Calculated properties

amorphous 29Al2O3–23.7La2O3–36.6HfO2–10.7ZrO2 (mol%); r²SCAN+rVV10 (remark: a learned potential made the glass); average Born effective charge of Al 2.83 e; average Born effective charge of Hf 4.73 e; average Born effective charge of La 4.12 e; average Born effective charge of O -2.31 e; average Born effective charge of Zr 4.81 e
K2ZrGe2O7 (space group C2/c); DFT-r2SCAN; elastic stiffness constant C11 178 GPa; elastic stiffness constant C12 52.9 GPa; elastic stiffness constant C13 33.4 GPa; elastic stiffness constant C22 146 GPa; elastic stiffness constant C23 13.8 GPa; elastic stiffness constant C33 108 GPa